vdW-DF3-opt2 run on ScTe3 (Cmcm, no. 63) finished: magnetic moment per atom = 0.00 μ_B/atom
r2SCAN run on CoNi2Pt3 (Cmmm, no. 65) finished: shortest Co–Pt distance = 2.61 angstrom, shortest Ni–Pt distance = 2.62 angstrom
r2SCAN run on Sr7Pd2Ag2 (Imm2, no. 44) finished: E_f = -0.32 eV per atom
r2SCAN run on Mg3SiO4F2 (Pnma, no. 62) finished: maximum polar-mode LO frequency ω_LO = 1057 cm-1
PBEsol run on Ti3MnAu8 (Immm) (remark: doubtful: it relaxed to a cell whose proportions differ from the given one's by over 8%) finished: enthalpy of mixing ΔH_mix from the I4/mmm end members MnAu2 and TiAu2 = -2.731 meV/atom, Poisson's ratio ν_H in the Hill approximation = 0.366, aggregate compressional wave velocity V_P = 3.969 km s⁻¹, aggregate shear-wave velocity V_S = 1.825 km s⁻¹, Debye temperature from elastic constants = 240.9 K
PBEsol run on GdPd2Si2 (I4/mmm, no. 139) finished: bulk resistivity at room temperature = 20.0 μΩ-cm
r2SCAN run on brownmillerite Sr2In2O5 (Ima2, no. 46), neutral V_In center, 4b position, fractional coordinates (0.25, 0.56, 0.03), indium-rich conditions finished: unrelaxed formation energy E_f = 8.59 eV, change in total magnetization = 1 μ_B
r2SCAN run on ScFe4Ge2 (P42/mnm) finished: density of states at the Fermi level = 0.62 per eV per atom
r²SCAN+rVV10 run on K2Ag2HgCl6 (C2/m) finished: E_f = -1.28 eV per atom
PBEsol run on Sr5MgO6 (C2/m, no. 12) (remark: doubtful) finished: electron effective mass m* = 0.53 m_0
r²SCAN+rVV10 run on Cs2Rb3KBr6 (C2/m, no. 12) finished: Cs 5p orbital occupancy per atom = 6.0, occupied Cs 5p band centre relative to the VBM = -6.22 eV, Rb 4p orbital occupancy per atom = 6.0, occupied Rb 4p band centre relative to the VBM = -8.73 eV, K 3p orbital occupancy per atom = 6.0, occupied K 3p band centre relative to the VBM = -11.63 eV
r²SCAN with HSE06 band edges run on K3NaTh2O6 (C2/c, no. 15), V_O center, on the 8f position with (x, y, z) = (0.15, 0.27, 0.65) (remark: further charges may be stable) finished: no. of unpaired e⁻ (charge +2) = 0.00, no. of unpaired e⁻ (charge +1) = 1, no. of unpaired e⁻ (charge 0) = 0.00
PET-MAD-S 1.6+D3(BJ) (machine-learned potential) run on Ba2ZnH6 (P-3m1, no. 164), +1.2% (0001) biaxial strain finished: elastic strain energy = 1.403 meV/atom, average of the two in-plane principal stresses (tension taken as positive) = 1.364 GPa
r2SCAN run on RbPb2PuO6 (R3) finished: energy above hull (E_hull) = 123 meV/atom, atomization energy per atom = 4.51 eV per atom, D_calc = 7.59 g/cm3, SOC-corrected formation energy = -1.845 eV per atom
r2SCAN run on CaRhZn (Pnma) finished: mean atomic volume = 19.1 Å^3/atom
r2SCAN run on Sc5Fe2Cu (I4/mcm, no. 140) finished: mean Bader charge on scandium atoms = 1.30 e, mean Bader charge on iron atoms = -2.01 e, mean Bader charge on copper atoms = -2.47 e
r2SCAN run on CaRh2Al9 (P6/mmm, no. 191) finished: interband contribution to ε_2 at 3 eV = 20, interband contribution to ε_2 at 5 eV = 6.5
r2SCAN run on Y3Cu2Au4 (C2/m, no. 12) finished: hyperbolic bandwidth = 0.00 eV, average imaginary part of the interband relative permittivity (800–2500 nm) = 37
r2SCAN run on Ga2Al2GeO8 (C2/m, no. 12) finished: mean Bader charge on gallium atoms = 1.95 e, mean Bader charge on aluminum atoms = 2.59 e, mean Bader charge on germanium atoms = 2.56 e, mean Bader charge on oxygen atoms = -1.46 e
r2SCAN run on ZrMoGe (Pnma, no. 62) finished: unscreened plasma energy ħω_pl = 3.0 eV, rms Fermi velocity = 0.39 ×10⁶ m/s, N(E_F) for both spins = 0.39 per eV per atom, electron-phonon coupling strength = 0.33, transport electron-phonon coupling constant = 0.32, λ_tr-weighted median phonon energy = 21 meV
rSCAN run on ZrRh2 (Fd-3m, no. 227) finished: DOS within ~0.2 eV of E_F = 1.002 states/eV per atom
r2SCAN run on La6ON5 (C2/m) finished: La 5d orbital occupancy per atom = 1.4, barycentre of the filled part of the La 5d band referenced to the Fermi energy = -2.57 eV, La 4f orbital occupancy per atom = 0.2, barycentre of the filled part of the La 4f band referenced to the Fermi energy = -2.26 eV, O 2p orbital occupancy per atom = 4.8, barycentre of the filled part of the O 2p band referenced to the Fermi energy = -4.42 eV
r²SCAN+rVV10 with HSE06 band edges run on CaGa2Se4 (I422, no. 97), Se_Ga center, at the defect's most favorable μ limit (remark: further charges may be stable) finished: formation energy (charge -3, Fermi level at VBM) = 6.98 eV
HSE06 + SOC run on NaI (Fm-3m, no. 225), p-type carriers finished: maximum PF/τ at 300 K = 10 ×10¹⁰ W/(m K² s), maximum PF/τ at 600 K = 30 ×10¹⁰ W/(m K² s), maximum PF/τ at 900 K = 51 ×10¹⁰ W/(m K² s)